Calculated properties

Compound & Symmetry & Method & Result \\
\hline
AuV$_{2}$O$_{6}$ & P-1, triclinic & r2SCAN+U & S$_{vib}$(50 K) 18.9 J/(mol K); S$_{vib}$(100 K) 54.0 J/(mol K); S$_{vib}$(200 K) 126.0 J/(mol K); S$_{vib}$(298 K) 185.4 J/(mol K); S$_{vib}$(600 K) 316.8 J/(mol K); S$_{vib}$(1000 K) 424.8 J/(mol K) \\
MoPtAl$_{2}$ & P4/mmm, tetragonal & PBEsol+DMFT & Sommerfeld constant 8.056 mJ/(mol K²) \\
BaPdSe$_{2}$ & Cmcm, orthorhombic & r2SCAN+rVV10 & S$_{vib}$(50 K) 29.2 J/(mol K); S$_{vib}$(100 K) 72.0 J/(mol K); S$_{vib}$(200 K) 131.2 J/(mol K); S$_{vib}$(298 K) 168.8 J/(mol K); S$_{vib}$(600 K) 237.2 J/(mol K); S$_{vib}$(1000 K) 288.0 J/(mol K) \\
Y$_{10}$Si$_{17}$ & Imm2, orthorhombic & DFT (r2SCAN) & energy above hull (E$_{hull}$) 2 meV/atom; energy of cohesion 5.18 eV/atom; DOS(E$_{F}$) 0.20 per eV per atom; γ$_{band}$ 12.7 mJ/(mol K²); D$_{calc}$ 4.23 g/cc \\